Computed values

Cd2MnS3 in P63mc / PET-OMat-S (machine-learned potential) (remark: not the ground state) / cell volume (Z = 2) 297.5 Å³
Hf8Al3GaN4 in R-3m / PBEsol / unit cell volume (hexagonal axes) 736.5 Å³ / number of atoms in the cell 48 / volume per atom 15.34 Å³
Sc3BO6 in Cmc21 / HSE06 / volume of the conventional unit cell (40 atoms) 402.8 Å³
Rb2BeHfSe4 in Fddd / r²SCAN+rVV10 / unit cell volume 1996 Å³ / number of atoms in the cell 64